{"compound": "YbTiSbO6", "space_group": "P312, trigonal", "method": "r2SCAN meta-GGA", "magnetic moment [μB per formula unit]": 1.00}
{"compound": "NaNi2O4", "space_group": "P2_1/m, monoclinic", "method": "r2SCAN meta-GGA", "remark": "the magnetic order is undecided", "total moment μ_tot [μB per formula unit]": 1.00}
{"compound": "RbSrLaTi3O9", "space_group": "Cm, monoclinic", "method": "r2SCAN meta-GGA", "total magnetic moment [μB per formula unit]": 0.00}
{"compound": "EuICl", "space_group": "Pmmn, orthorhombic", "method": "r2SCAN+rVV10", "remark": "the magnetic order is undecided", "magnetic moment [μB per formula unit]": 7.00}
{"compound": "Co2PtS3", "space_group": "P4_2/mmc, tetragonal", "method": "r2SCAN+rVV10", "magnetic moment [μB/formula unit]": 0.00}
{"compound": "KLi2AlF6", "space_group": "R-3, rhombohedral", "method": "r2SCAN meta-GGA", "net moment [μB/formula unit]": 0.00}
{"compound": "Li2Ni2F7", "space_group": "Ima2", "method": "PBE+U", "remark": "another spin order may be lower", "total magnetic moment [μB/formula unit]": 1.00}
{"compound": "KBr", "space_group": "Pm-3m", "method": "r2SCAN meta-GGA", "net moment [μB/formula unit]": 0.00}